Q: What does PET-OMat-S (machine-learned potential) give for PbSn₂Mg₂Te₅ in No. 107?
A: The volume of the unit cell is 624.6 Å³, the number of atoms in the cell is 20 and the volume per atom is 31.23 Å³.

Q: What does r²SCAN give for Na₈SnSi₆O₁₈ in No. 166?
A: The unit cell volume (hexagonal axes) is 1189 Å³, the number of formula units Z is 3 and the volume per atom is 12.01 Å³.

Q: What does r²SCAN give for RhPdZnSn in No. 216?
A: The unit cell volume is 247.0 Å³ and the number of atoms in the cell is 16.

Task: estimate the r²SCAN+rVV10 result for Cs₃PaSe₈ in No. 121.
Answer: volume of the conventional unit cell 852.7 Å³, number of atoms in the cell 24 and volume per atom 35.53 Å³